Calculated properties

Task: estimate the r²SCAN result for tetragonal Fe2CoRh (P4/mmm, #123).
Answer: E above hull 11 meV per atom, E_coh 5.09 eV/atom, D(EF) 0.65 per eV per atom, bare Sommerfeld coefficient 6.12 mJ/(mol K²) and mass per unit volume 9.14 g cm⁻³

Q: What does r2SCAN+rVV10 give for orthorhombic Cs6SCl2 (Pnnm, #58)?
A: The E above hull is 83 meV per atom, the E_coh is 2.54 eV/atom, the D(EF) is 0.14 per eV per atom, the bare Sommerfeld coefficient is 2.97 mJ/(mol K²) and the mass per unit volume is 2.81 g cm⁻³.

Task: estimate the r²SCAN result for tetragonal Sc2CoPt9 (P4/mmm, #123).
Answer: E above hull 14 meV per atom, E_coh 6.10 eV/atom, D(EF) 0.72 per eV per atom, bare Sommerfeld coefficient 20.3 mJ/(mol K²), mass per unit volume 17.18 g cm⁻³ and SOC-corrected formation energy -0.748 eV/atom

Q: What does r²SCAN give for rhombohedral Ca2Ni6SiC (R-3m, #166)?
A: The E above hull is 18 meV per atom, the E_coh is 4.74 eV/atom, the D(EF) is 0.41 per eV per atom, the bare Sommerfeld coefficient is 9.6 mJ/(mol K²) and the mass per unit volume is 5.77 g cm⁻³.

Task: estimate the r2SCAN+rVV10 result for GaSnBi (I4mm).
Answer: E above hull 185 meV per atom, E_coh 2.83 eV/atom, D(EF) 0.43 per eV per atom, bare Sommerfeld coefficient 3.03 mJ/(mol K²), mass per unit volume 8.68 g cm⁻³ and SOC-corrected formation energy 0.192 eV/atom

Task: estimate the r2SCAN+rVV10 result for BaAuBi (P63/mmc).
Answer: E above hull 0.0 meV per atom, E_coh 3.78 eV/atom, D(EF) 0.04 per eV per atom, bare Sommerfeld coefficient 0.27 mJ/(mol K²), mass per unit volume 9.33 g cm⁻³ and SOC-corrected formation energy -0.899 eV/atom

Task: estimate the r²SCAN result for triclinic Li7Cu6O12 (P-1, #2).
Answer: E above hull 42 meV per atom, E_coh 4.03 eV/atom, D(EF) 0.17 per eV per atom, bare Sommerfeld coefficient 10.0 mJ/(mol K²) and mass per unit volume 4.06 g cm⁻³

Task: estimate the r²SCAN result for tetragonal Ti2VCo (P4/mmm, #123).
Answer: E above hull 6 meV per atom, E_coh 4.90 eV/atom, D(EF) 0.85 per eV per atom, bare Sommerfeld coefficient 8.04 mJ/(mol K²) and mass per unit volume 5.88 g cm⁻³

Task: estimate the r²SCAN result for Pr2Ga (Pnma).
Answer: E above hull 18 meV per atom, D(EF) 0.88 per eV per atom, bare Sommerfeld coefficient 6.24 mJ/(mol K²) and mass per unit volume 6.72 g cm⁻³

Task: estimate the r²SCAN result for orthorhombic LaIr5P2 (Immm, #71).
Answer: E above hull 0.0 meV per atom, E_coh 6.52 eV/atom, D(EF) 0.40 per eV per atom, bare Sommerfeld coefficient 7.52 mJ/(mol K²), mass per unit volume 15.14 g cm⁻³ and SOC-corrected formation energy -0.713 eV/atom

Q: What does r²SCAN give for orthorhombic V2Ni3Rh3 (Pmmm, #47)?
A: The E above hull is 19 meV per atom, the E_coh is 5.26 eV/atom, the D(EF) is 0.73 per eV per atom, the bare Sommerfeld coefficient is 13.84 mJ/(mol K²) and the mass per unit volume is 9.91 g cm⁻³.

Q: What does r²SCAN give for triclinic TiPd4Au5 (P-1, #2)?
A: The E above hull is 36 meV per atom, the E_coh is 4.10 eV/atom, the D(EF) is 0.50 per eV per atom, the bare Sommerfeld coefficient is 11.7 mJ/(mol K²), the mass per unit volume is 14.97 g cm⁻³ and the SOC-corrected formation energy is -0.294 eV/atom.